First-principles data

Compound, Space group, Method, Result
Rh2HfAl intermetallic, P4/mmm, r²SCAN, unit cell volume (4 atoms) 61.64 Å³
10H-SiC, P3m1, SevenNet-0 (machine-learned potential), volume of the unit cell (Z = 10) 209.9 Å³; volume per atom 10.50 Å³
Mg2InB6 (magnesium indium boride), Cmmm, GGA-PBEsol, unit cell volume 179.2 Å³; number of atoms in the cell 18
Br5 Ce1 Cs2 I1, Cm, r²SCAN, cell volume V 722.8 Å³; number of formula units Z 2